Compound & Space group & Method & Unit cell volume [Å³] & Number of atoms in the cell \\
\hline
YRu$_{2}$Ge$_{2}$ & I4/mmm & r2SCAN & 176.4 & 10 \\